Calculated properties

trigonal Nb2VAu9 in P-3m1 was studied in HSEsol (remark: another spin order may be lower), where its net magnetic moment equals 9.27 μB per formula unit. LiNbO3-type manganese metastannate was studied in PBE, where its net magnetic moment equals 0.00 μB per formula unit. Within r²SCAN, trigonal Pt2Al3 in P-3m1 is found to have a net magnetic moment of 0.00 μB per formula unit. Within r²SCAN, tetragonal strontium trisulfide in P-421m is found to have a net magnetic moment of 0.00 μB per formula unit. Within r²SCAN, triclinic Zn16PtSi15O48 in P1 is found to have a net magnetic moment of 0.00 μB per formula unit. Within r²SCAN, tetragonal Sc2ZrIn in I-4m2 is found to have a net magnetic moment of 0.00 μB per formula unit. orthorhombic CsCuAuS2 in Cmme was studied in r2SCAN+rVV10, where its net magnetic moment equals 0.00 μB per formula unit. monoclinic Fe3Pd4 in C2/m was studied in HSE12s, where its net magnetic moment equals 11.31 μB per formula unit. Within RPBE, tetragonal barium gadolinium niobate in I4/m is found to have a net magnetic moment of 7.0 μB per formula unit. monoclinic InTi5S8 in C2/m was studied in r²SCAN, where its net magnetic moment equals 0.00 μB per formula unit. Within HSE06, cubic Co3AuN in Pm-3m is found to have a net magnetic moment of 5.51 μB per formula unit. VN2F4 in P-1 was studied in PBEsol (remark: another spin order may be lower), where its net magnetic moment equals 1.00 μB per formula unit. Within r2SCAN+rVV10, SrGaSn in P63/mmc is found to have a net magnetic moment of 0.00 μB per formula unit. HfTa2C2 in Immm was studied in r²SCAN, where its net magnetic moment equals 0.00 μB per formula unit. CoCuAl in P3m1 was studied in PBE (remark: another spin order may be lower), where its net magnetic moment equals 1.10 μB per formula unit. Within r2SCAN+rVV10, tetragonal Cu2BeGeTe4 in I-42m is found to have a net magnetic moment of 0.00 μB per formula unit.